Calculated properties

* Ni8In2P (space group P4/mmm, no. 123): r²SCAN reflectance (λ = 450 nm) 50 %, reflectance (λ = 550 nm) 60 %, reflectance (λ = 633 nm) 64 %, reflectance (λ = 650 nm) 65 %
* Y4BiS2 (space group Cmcm, no. 63): r2SCAN+rVV10 reflectance (λ = 450 nm) 32 %, reflectance (λ = 550 nm) 39 %, reflectance (λ = 633 nm) 47 %, reflectance (λ = 650 nm) 47 %
* ScTiRhIr (space group F-43m, no. 216): r²SCAN reflectance (λ = 450 nm) 41 %, reflectance (λ = 550 nm) 43 %, reflectance (λ = 633 nm) 49 %, reflectance (λ = 650 nm) 50 %
* Au5GeBi2 (space group Cm, no. 8): r²SCAN reflectance (λ = 450 nm) 64 %, reflectance (λ = 550 nm) 67 %, reflectance (λ = 633 nm) 65 %, reflectance (λ = 650 nm) 65 %